Calculations on C16H14BN6Tl in P21, monoclinic with r²SCAN+rVV10 yield an electron mass (along b) of 1.8 m_e and an electron mass (along c) of 3.1 m_e.
Calculations on the 193Ir nuclear gamma resonance (NGR) spectrum of GaHfIr2 in P4/mmm, tetragonal with r2SCAN yield an isomer shift against Ir metal (Ir) of 0.21 mm/s.
Calculations on CuNiY2 in Amm2, orthorhombic with r2SCAN yield a plasma frequency of 3.97 eV, a rms Fermi velocity of 4.56 ×10⁵ m/s, a resistivity times mean free path of 15.1 ×10⁻¹⁶ Ω m², a lowest plasma frequency of 3.06 eV, a highest plasma frequency of 4.56 eV and a resistivity times mean free path along best axis of 11.5 ×10⁻¹⁶ Ω m².
With r2SCAN, we obtain for Zn4CdSe4S in Imm2, orthorhombic a mean Bader basin volume (Cd) of 20.9 Å³, a mean Bader basin volume (Zn) of 14.6 Å³, a mean Bader basin volume (Se) of 31.3 Å³ and a mean Bader basin volume (S) of 27.8 Å³.
Calculations on Mg5Ti3 in Pmmm, orthorhombic with MACE-MPA-0 (machine-learned potential) yield a lowest optical phonon at the zone centre (negative if imaginary) of 129.9 cm⁻¹.
Calculations on PtCaAs in P-6m2, hexagonal with BLYP yield a calculated band gap of 0.00 eV. Experiment gives PtCaAs (I41md) a band gap of 0 eV (a metal, no gap).
With r2SCAN, we obtain for CoFeRbP2 in I-4m2, tetragonal a formation energy of -0.52 eV per atom.
With r²SCAN+rVV10 with HSE06 band edges, we obtain for the InGaO3 (11-20)/Ba3In2O6 (001) heterointerface a valence offset (film less substrate) of 0.16 eV and a conduction offset (film less substrate) of 1.34 eV.
Calculations on β-AlIn0.25Ga0.75O3/β-Al0.5Ga1.5O3 grown on β-Al0.5Ga1.5O3(−201) with a dielectric-dependent hybrid + spin-orbit coupling (remark: this method failed a lab check: barrier for holes) yield a hole barrier from the first layer into the second of 0.029 eV.
Calculations on Np3CeCa4N8 in R-3m, rhombohedral with r2SCAN yield a sizes of spin moments (with spin-orbit coupling, Ce) of 0.28 μB, a sizes of spin moments (with spin-orbit coupling, Np) of 2.44 μB and a net spin moment (with spin-orbit coupling) of 8.57 μB per formula unit.
With HSE06, we obtain for the (001) surface of NiFeO(PO4) in Pnma (ending in 2 O over Fe, from the bulk band edges) a surface ionization energy of 7.68 eV.
With HSE06, we obtain for a (010)-oriented film of Al2GaN3 (approximately 14 Å thick, {110} in cubic notation) an electron affinity of 2.78 eV.
Calculations on SmZrF7 in P21 with r2SCAN yield an elastic constant (C44) of 23.6 GPa, an elastic constant (C55) of 21.7 GPa, an elastic constant (C66) of 75.4 GPa, an elastic constant (C15) of 5.5 GPa, an elastic constant (C25) of 10.1 GPa and an elastic constant (C35) of -7.7 GPa.
With r2SCAN, we obtain for BaAg2SnS4 in I222 a mean static permittivity of 12.1, a mean polar phonon of 22 meV and a mean phonon of 19 meV.
With r2SCAN, we obtain for CsZnP in P63/mmc a formation energy of -0.54 eV per atom.
With r²SCAN + spin-orbit coupling, we obtain for holes in AgMg2AlSe4 in I-42m a Seebeck coefficient at 900 K (doping 1e+18 per cm³) of 824 μV/K, a Seebeck coefficient at 900 K (doping 1e+19 per cm³) of 625 μV/K, a Seebeck coefficient at 900 K (doping 1e+20 per cm³) of 427 μV/K and a Seebeck coefficient at 900 K (doping 1e+21 per cm³) of 228 μV/K.
Calculations on CsBaMg2F7 in P4/mmm with r²SCAN shifted to the HSE06 gap yield a refractive index at long wavelengths of 1.47, an electronic permittivity of 2.15, a refractive index at 589 nm of 1.47, a birefringence at long wavelengths of 0.007, a birefringence at 589 nm of 0.008 and a Abbe number of 97.
With HSE06, we obtain for Ag6AuZnSc4 in I4mm, tetragonal a formation energy of -0.39 eV per atom.
Calculations on Li_i in PtNa2H6 in Fm-3m, cubic with r²SCAN with HSE06 band edges yield a unpaired electrons (charge +1) of 0.00 and a unpaired electrons (charge 0) of 1.
With r²SCAN+rVV10, we obtain for CeSrAs2 in P63/mmc, hexagonal a quadrupole coupling size (As) of 21.0 MHz and a highest NQR line (As) of 10.5 MHz.
Calculations on TiGa6 in P63/mmc with r2SCAN yield a calculated band gap of 0.00 eV.
Calculations on Ga_Sn in SnBeAsP in Cc, monoclinic with a hydrogen-like model (on r²SCAN's band mass) (remark: a hydrogen-like estimate) yield a defect's acceptor level, above the valence-band top of 0.03 eV and a defect's deepest level, from the nearer band edge of 0.03 eV.
With r2SCAN, we obtain for a-Ti39Al30W25Ta6 (at.%) (remark: a learned potential made the glass; some cells are partly ordered) a density of 8.41 g/cm³.
Calculations on Hg3Mg2S4Te in R3m, rhombohedral with PBEsol yield a lowest optical phonon at the zone centre (negative if imaginary) of 19.86 cm⁻¹.